Computed values

Zr6RhSn2 intermetallic (#189)
functional: r2SCAN meta-GGA
net magnetic moment per f.u.: 0.00 μ_B

bismuth vanadium oxide (BiV3O6) (#19)
functional: r2SCAN+U+rVV10
net magnetic moment per f.u.: 0.00 μ_B

KBa2Pu2O6F (Cmc21)
functional: r2SCAN+rVV10
remark: the magnetic order is undecided
net magnetic moment per f.u.: 0.00 μ_B

Bi2TiO5 (Pnma)
functional: r2SCAN meta-GGA
net magnetic moment per f.u.: 0.00 μ_B

KCoMnAs2 (I-4m2)
functional: PW91
remark: doubtful; another spin order may be lower
net magnetic moment per f.u.: 1.46 μ_B

radium technetium iodide (RaTcI6) (#166)
functional: r2SCAN+rVV10
net magnetic moment per f.u.: 0.00 μ_B

K2Mo(BO3)2 (P-1)
functional: r2SCAN+U
net magnetic moment per f.u.: 0.00 μ_B

antiperovskite Y3InC
functional: r2SCAN meta-GGA
net magnetic moment per f.u.: 0.00 μ_B

manganese iron boride (MnFe3B2) (#42)
functional: r2SCAN meta-GGA
net magnetic moment per f.u.: 9.7 μ_B

magnesium iridium silicide (Mg2IrSi) (#194)
functional: r2SCAN meta-GGA
net magnetic moment per f.u.: 0.00 μ_B

clinopyroxene LiCrGe2O6 (#14)
functional: r2SCAN+U
net magnetic moment per f.u.: 3.0 μ_B

Fe2C7O7S2 (Pnma)
functional: r2SCAN+rVV10
net magnetic moment per f.u.: 0.00 μ_B

PbFCl-type GdOBr
functional: DFT (PBE)
net magnetic moment per f.u.: 0.00 μ_B

HfCr2Pt9 intermetallic (#123)
functional: r2SCAN meta-GGA
net magnetic moment per f.u.: 6.05 μ_B

In2Ti2Al3Sb7 (R3m)
functional: DFT (PBEsol)
net magnetic moment per f.u.: 0.50 μ_B

bismuth antimonide (BiSb) (#167)
functional: r2SCAN+rVV10
net magnetic moment per f.u.: 0.00 μ_B

yttrium titanium gold germanide (YTiAu2Ge2) (#156)
functional: HSE06 hybrid DFT
remark: doubtful: the k-mesh, or the interpolation on it, may be too coarse; another spin order may be lower
net magnetic moment per f.u.: 1.07 μ_B

CoPtAl2 (P21)
functional: r2SCAN meta-GGA
remark: another spin order may be lower
net magnetic moment per f.u.: 1.07 μ_B

RuNi4 intermetallic (#166)
functional: PBEsol+SOC
remark: doubtful; another spin order may be lower
net magnetic moment per f.u.: 1.89 μ_B

chromium iron boride (CrFeB2) (#38)
functional: WC
net magnetic moment per f.u.: 2.11 μ_B

magnesium zinc sulfide (MgZnS2) (#115)
functional: r2SCANh
net magnetic moment per f.u.: 0.00 μ_B

manganese chromium nitride (MnCr2N2) (#139)
functional: r2SCAN meta-GGA
net magnetic moment per f.u.: 0.00 μ_B

MnFe3B4 (Pmc21)
functional: DFT (PBE)
net magnetic moment per f.u.: 5.42 μ_B

thallium lead zirconium sulfide (Tl2PbZrS4) (#15)
functional: r2SCAN+rVV10
net magnetic moment per f.u.: 0.00 μ_B